Simulation summary

Crystal & Symmetry & Case & Method & Remark & Result \\
\hline
MnAu8Zn2 & C2/m & - & DFT-r2SCAN & - & states at Fermi level with spin-orbit coupling 0.25 per eV per atom \\
Li$_{2}$SnI$_{6}$ & P-31m & - & r2SCAN + spin-orbit coupling & - & valence spin splitting 0.00 meV; valence spin splitting coefficient α 0.00 eV Å; conduction spin splitting 0.00 meV; conduction spin splitting coefficient α 0.00 eV Å \\
wurtzite GaN & - & O–Si defect pair ($\mathrm{O_{N}}$–$\mathrm{Si_{Ga}}$) & DFT-r2SCAN & - & transition level above valence band (+2/0) 2.57 eV \\
Sr$_{2}$AgGa$_{2}$ & C2/m & - & DFT-r2SCAN & - & resistivity times mean free path along worst axis 56.7 ×10⁻¹⁶ Ω m² \\
LaSi$_{3}$N$_{5}$ & P2$_{1}$2$_{1}$2$_{1}$ & - & DFT-r2SCAN & - & bulk over shear modulus 1.74; longitudinal sound speed 8.30 km/s; transverse sound speed 4.73 km/s; mean sound speed 5.26 km/s; Debye temperature 686 K; minimum lattice thermal conductivity 1.9 W/(m K) \\
Zr$_{5}$Sn$_{4}$ & P6$_{3}$/mcm & - & DFT-r2SCAN & - & states at Fermi level with spin-orbit coupling 0.48 per eV per atom \\
zircon-type HfSiO$_{4}$ & - & As diffusing interstitially, 1- charge state & DFT-HSE06 & - & migration barrier (along [0 0 1]) 0.74 eV \\
Ge$_{7}$Si$_{9}$ & P1 & holes & r2SCAN + spin-orbit coupling & The undoped crystal's own electrons and holes change the coefficient by 10 μV/K or more up to 10¹⁹ per cm³ at 900 K, and the second set's often at heavier doping and lower temperature too. Those values hang on the gap, and on giving electrons and holes the same relaxation time. r2SCAN usually makes a gap too narrow. HSE06 gives these bands a gap of 1.00 eV & highest power factor over relaxation time (with a coefficient of at least 100 microvolt per K, 300 K) 10 ×10¹⁰ W/(m K² s) \\
CrO$_{3}$ & Ama2 & Cl on the O site ($\mathrm{Cl_{O}}$), 4b (0.25, 0.28, 0.13) & DFT-HSE06 & - & transition level above valence band (+1/0) 1.42 eV; transition level below conduction band (+1/0) 2.00 eV \\
SrPdGa & Pnma & - & DFT-r2SCAN & - & electrons per atom (filled shells, Pd 4d) 9.4; band centre from the Fermi level (filled shells, Pd 4d) -3.08 eV; electrons per atom (filled shells, Ga 4s) 1.5; band centre from the Fermi level (filled shells, Ga 4s) -6.17 eV; electrons per atom (filled shells, Ga 4p) 2.4; band centre from the Fermi level (filled shells, Ga 4p) -2.10 eV \\
CrB$_{4}$ & Immm & ε$_{biax}$ = +1.6% in the (001) plane, all other strains zero & DFT-HSE06 & - & calculated band gap 0.00 eV \\
alpha-quartz SiO$_{2}$ & P3$_{2}$21 & Hf–Na defect pair ($\mathrm{Hf_{Si}}$–$\mathrm{Na_{i}}$) & DFT-HSE06 & the host may rearrange around Hf_Si–Na_i(-1); shallow levels aren't counted & lowest stable charge -1 e \\
GeAs2S6 & R3 & (11-20) surface & r2SCAN+rVV10 & - & surface energy 0.32 J/m2 \\
AuAlSe$_{2}$ & I-42m & - & r2SCAN + spin-orbit coupling & - & valence spin splitting 110 meV; conduction spin splitting 170 meV; conduction spin splitting coefficient α 0.83 eV Å \\
Cu$_{2}$Ga$_{2}$TeSe$_{3}$ & C2 & - & DFT-r2SCAN & doubtful: the differences between the cells may be largely numerical noise or rounding & mean linear thermal expansion coefficient at 300 K 9.367 10⁻⁶/K \\
Bi$_{2}$Pt$_{2}$O$_{7}$ pyrochlore & - & holes & r2SCAN + spin-orbit coupling & The undoped crystal's own electrons and holes change the coefficient by 10 μV/K or more up to 10¹⁸ per cm³ at 600 K and up to 10¹⁹ at 900 K, and the second set's often at heavier doping and lower temperature too. Those values hang on the gap, and on giving electrons and holes the same relaxation time. r2SCAN usually makes a gap too narrow. HSE06 gives these bands a gap of 1.83 eV & Seebeck coefficient at 900 K (doping 1e+18 per cm³) 255 μV/K; Seebeck coefficient at 900 K (doping 1e+19 per cm³) 384 μV/K; Seebeck coefficient at 900 K (doping 1e+20 per cm³) 285 μV/K; Seebeck coefficient at 900 K (doping 1e+21 per cm³) 123 μV/K \\
In$_{2}$B$_{2}$N$_{3}$As & Imm2 & - & DFT-r2SCAN & - & volume 13.3 Å³/atom \\
2H-WSe$_{2}$ & - & +2.25% [1-100]/[11-20] shear strain & DFT-PBEsol & doubtful & electron effective mass 0.50 m_e \\
α-AgI3O8 & - & Sm on Ag's site, site 2b at 0.5 0 0.03 & r2SCAN with HSE06 band edges & further charges may be stable & emission width at 300 K (electron capture at charge +1) 0.61 eV \\
ThCr2Si2-type PrNi$_{2}$As$_{2}$ (001) surface & - & terminated by Pr over As & DFT-r2SCAN & - & work function 2.70 eV \\
tetragonal CsN$_{3}$ (100) surface & I4/mcm & - & DFT-r2SCAN & - & surface energy 0.17 J/m2 \\
Cu$_{2}$HgSiSe$_{3}$S & Cm & T = 300 K & DFT-r2SCAN & - & cubic forces at classical thermal displacements percent of harmonic 23; four phonon percent of heat carrying phonons scattering 22; tunnelling percent of conductivity 8 \\
Ba$_{2}$CrN$_{3}$ & Cmcm & - & DFT-r2SCAN & - & calculated band gap 0.00 eV \\
Y4P3S & I4/mmm & - & DFT-r2SCAN & - & bulk modulus 93 GPa \\
GdTaO$_{4}$(001)/Si(110) interface & - & - & r2SCAN+rVV10 & - & work of separation 1.21 J/m²; shortest distance across 1.69 Å; interface dipole -0.55 eV \\
CoIr3 & Pmmm & - & r2SCAN + spin-orbit coupling & - & orbital moments (spins along b, Co) 0.066 μB \\
GdLu7O12 & I212121 & at 600 K & DFT-r2SCAN & - & frequency below which heat is carried (50%) 47 cm-1; frequency below which heat is carried (90%) 116 cm-1 \\
Ca$_{2}$CrNb$_{2}$O$_{8}$ & P-1 & - & r2SCAN+U & - & Neel temperature 7.1 K; mean field temperature 65 K; Curie Weiss temperature -69 K; magnon bandwidth 5.7 meV; fastest magnon speed 2.2 km/s \\
NiAl(110)/SrSnO$_{3}$(001) interface & - & - & r2SCAN+rVV10 & this method failed a lab check: work of separation & work of separation 1.97 J/m² \\
Ga$_{3}$TeSe$_{2}$ & Cm & biaxial ε$_{∥}$ = -1%, (001) plane & r2SCAN+D3(BJ) & - & longest distance from Te to its first shell of neighbours 2.654 Å; strain normal to the (001) plane 0.315 % \\
BaAlNbO$_{5}$ & C2/c & K on the Ba site ($\mathrm{K_{Ba}}$) & DD-RSH-CAM & further charges may be stable & transition level above valence band (0/-1) 2.06 eV; transition level below conduction band (0/-1) 3.82 eV \\
AgCu$_{2}$VSe$_{4}$ & P-42m & - & PBEsol+U & - & electron effective mass 2.87 m_e \\